First-principles data

[r²SCAN] CsNa2Cu3P2 (R-3m, rhombohedral): cell volume V (hexagonal axes, Z = 3) = 545.0 Å³
[GGA-PBEsol] HfPtAl (P-62m, hexagonal): unit cell volume = 154.0 Å³, number of formula units Z = 3